DFT results

At the DFT-r2SCAN level, a N atom occupying an O lattice site (NO) in H2Cu3O2F4 (P21/c) (1 in 8) (remark: not the ground state) shows a substitution energy E_sub of 3.68 eV.

According to r2SCAN+D3(BJ)-ATM, a Cd atom occupying an As lattice site (CdAs) (site 2 of 2) in orpiment (arsenious sulfide) (1 in 16) (remark: doubtful: it includes the strain energy of another functional's geometry) has a substitution energy E_sub of 0.59 eV.

According to MACE-MPA-0 (machine-learned potential), a Ge atom occupying a B lattice site (GeB) in a sheet of AgBSe2 (1 in 8) has a substitution energy E_sub of 0.15 eV.

According to DFT-PBEsol, a Cd atom occupying an In lattice site (CdIn) in cubic double perovskite InKCs2Cl6 (1 in 4) (remark: doubtful) has a substitution energy E_sub of 2.51 eV.

According to PET-OMat-S (machine-learned potential), a Se atom occupying a S lattice site (SeS) (4-fold site) in Sc3S4 (P-1) (1 in 16) has a substitution energy E_sub of 0.45 eV.

According to DFT-HSE06, a Mg atom occupying a Ca lattice site (MgCa) (15-fold site) in Ni12Ca2P7 (P-6) (1 in 4) has a substitution energy E_sub of 1.23 eV.

According to DFT-HSE06, an I atom occupying a Se lattice site (ISe) in PtHf6Se2 (P31m) (1 in 12) (remark: doubtful: it includes the strain energy of another functional's geometry) has a substitution energy E_sub of 2.70 eV.

At the WC level, a B atom occupying a N lattice site (BN) in InTi3N (Cmmm) (1 in 6) (remark: doubtful: it includes the strain energy of another functional's geometry) shows a substitution energy E_sub of 3.59 eV.